Computed values

DFT (r2SCAN) predicts that Mg3PdPt2In3 in P-62m has a perceptual lightness L* of 89, a colour parameter a* of -4, a b* coordinate in CIELAB colour space of 15 and a CIE 1976 a,b chroma of 16.
DFT (r2SCAN) gives Ga3Ir4Y2Zr in P-4m2, tetragonal a perceptual lightness L* of 74, a colour parameter a* of 2, a b* coordinate in CIELAB colour space of -4 and a CIE 1976 a,b chroma of 5.
DFT (r2SCAN) predicts that CuIr3Ti4 in Fmmm, orthorhombic has a perceptual lightness L* of 75, a colour parameter a* of 4, a b* coordinate in CIELAB colour space of 3 and a CIE 1976 a,b chroma of 5.
DFT (r2SCAN) gives AuCu5Zn7 in Imm2, orthorhombic a perceptual lightness L* of 89, a colour parameter a* of 0.00, a b* coordinate in CIELAB colour space of 0.00 and a CIE 1976 a,b chroma of 0.00.